Computed values

DFT-r2SCAN gives Li3 Zn1 in Pm-3m a volume of the unit cell (4 atoms) of 66.32 Å³.

MACE-MPA-0 (machine-learned potential) gives Ba3 Nb1 O9 Sn2 in P-3m1 a cell volume (15 atoms) of 222.3 Å³ and a volume per atom of 14.82 Å³.